First-principles data

MACE-MPA-0 (machine-learned potential) gives Sn3Se4 (space group No. 12) ((001)-plane biaxial strain: -2%) a strain energy of 3.749 meV atom⁻¹ and a direction-averaged in-plane stress σ_ip (positive for tension) of -1.011 GPa.